Calculated properties

We ran PET-MAD-S 1.6 (machine-learned potential) on orthorhombic Al3Ga2P3As2 [Imm2] and found that its unit-cell volume is 427.2 Å³, its number of formula units Z is 2 and its volume per atom is 21.36 Å³.

When monoclinic SnPb3Br6Cl2 [C2/m] is calculated with r2SCAN+rVV10, the unit-cell volume (Z = 2) is 826.3 Å³.

We ran r²SCAN on tetragonal RhIr8 [I4/mmm] and found that its unit-cell volume (Z = 2) is 254.6 Å³.

We ran r²SCAN on YCu2Al [Fm-3m] and found that its unit-cell volume is 264.8 Å³ and its number of atoms in the cell is 16.

When orthorhombic iron oxychloride [Pmmn] is calculated with r²SCAN, the unit-cell volume (6 atoms) is 101.3 Å³.

When orthorhombic PdK2P2 [Cmcm] is calculated with r²SCAN, the unit-cell volume (20 atoms) is 527.6 Å³ and the volume per atom is 26.38 Å³.

When rhombohedral AlZn2CuY4 [R-3m] is calculated with r²SCAN, the unit-cell volume (hexagonal axes, Z = 3) is 538.3 Å³ and the volume per atom is 22.43 Å³.

We ran PET-OMat-S (machine-learned potential) on orthorhombic PdCo2Ta [Pmmn] and found that its unit-cell volume (Z = 2) is 106.8 Å³.

When tetragonal V3HfN4 [I4/mmm] is calculated with GGA-PBEsol, the unit-cell volume (16 atoms) is 148.9 Å³ and the volume per atom is 9.305 Å³.

We ran r²SCAN on cubic Pt4TiK3 [I-43m] and found that its unit-cell volume is 414.2 Å³ and its number of atoms in the cell is 16.

When monoclinic Pt4BaGe [C2/m] is calculated with r²SCAN, the unit-cell volume is 482.9 Å³ and the number of atoms in the cell is 24.

We ran r²SCAN on Ru5GaAl4 [P4/mmm] and found that its unit-cell volume is 133.0 Å³ and its number of formula units Z is 1.